Simulation summary

Crystal; Theory; Remark; Result
cubic PbTe(111)/rhombohedral Bi2Te3(0001) interface; r2SCAN+rVV10; -; "work of separation (WoS) 0.38 J m⁻²; shortest interfacial contact distance 3.46 Å"
hexagonal AlN(10-10)/cubic PbSe(100) interface; r2SCAN+rVV10; -; "work of separation (WoS) 0.92 J m⁻²; shortest interfacial contact distance 2.39 Å; dipole-induced potential shift at the interface 0.19 eV"
hexagonal Ta3AlC2(0001)/cubic ZnSe(111)A interface; r2SCAN+rVV10; this method failed a lab check: work of separation; work of separation (WoS) 2.15 J m⁻²
cubic GaN(110)/rhombohedral RbSmSe2(10-14) interface; r2SCAN+rVV10; -; "work of separation (WoS) 1.29 J m⁻²; shortest interfacial contact distance 2.36 Å; dipole-induced potential shift at the interface 1.48 eV"
tetragonal InGaAs2(100) [zincblende (110)]/tetragonal CuGaS2(110) interface; r2SCAN+rVV10; -; "work of separation (WoS) 0.535 J m⁻²; shortest interfacial contact distance 2.38 Å; dipole-induced potential shift at the interface -0.352 eV"
tetragonal CdZnTe2(001) [zincblende (100)]/orthorhombic As2O5(100) interface; r2SCAN+rVV10; -; "work of separation (WoS) 1.49 J m⁻²; shortest interfacial contact distance 1.96 Å; dipole-induced potential shift at the interface -1.21 eV"
cubic ZnSe(100)/trigonal BaMg2Sb2(0001) interface; r2SCAN+rVV10; -; "work of separation (WoS) 0.854 J m⁻²; shortest interfacial contact distance 2.58 Å; dipole-induced potential shift at the interface 0.676 eV"
trigonal Te(10-10)/orthorhombic MgB7(011) interface; r2SCAN+rVV10; -; "work of separation (WoS) 1.44 J m⁻²; shortest interfacial contact distance 2.26 Å; dipole-induced potential shift at the interface -0.52 eV"
orthorhombic GeAsSe(001)/4H SiC(11-20) interface; r2SCAN+rVV10; -; "work of separation (WoS) 1.02 J m⁻²; shortest interfacial contact distance 2.07 Å; dipole-induced potential shift at the interface -0.599 eV"
hexagonal Ni3N(10-11)/rhombohedral PdCoO2(01-12) interface; r2SCAN+rVV10; -; "work of separation (WoS) 2.41 J m⁻²; shortest interfacial contact distance 1.85 Å; contact potential difference -0.58 eV"
α-Pt2Si(101)/rhombohedral PtTe(0001) interface; r2SCAN+rVV10; -; "work of separation (WoS) 1.75 J m⁻²; shortest interfacial contact distance 2.60 Å; contact potential difference 0.0707 eV"
fcc Al(110)/cubic RuAl(110) interface, coincidence cell 3; r2SCAN+rVV10; -; "work of separation (WoS) 3.63 J m⁻²; shortest interfacial contact distance 2.43 Å; contact potential difference -0.627 eV"
tetragonal Ga2AsP(100) [zincblende (110)]/tetragonal PrOI(001) interface; r2SCAN+rVV10; -; "work of separation (WoS) 0.18 J m⁻²; shortest interfacial contact distance 3.78 Å; dipole-induced potential shift at the interface 0.12 eV"
rhombohedral Ga2O3(01-12)/monoclinic Ta2O5(100) interface; r2SCAN+rVV10; -; "work of separation (WoS) 3.00 J m⁻²; shortest interfacial contact distance 1.90 Å; dipole-induced potential shift at the interface -1.09 eV"
C40 NbGe2(0001)/antifluorite Li2O(111) interface; r2SCAN+rVV10; this method failed a lab check: work of separation; work of separation (WoS) 0.850 J m⁻²
cubic BaO(100)/tetragonal SrMoO4(001) interface; r2SCAN+rVV10; -; "work of separation (WoS) 0.751 J m⁻²; shortest interfacial contact distance 2.54 Å; dipole-induced potential shift at the interface -1.74 eV"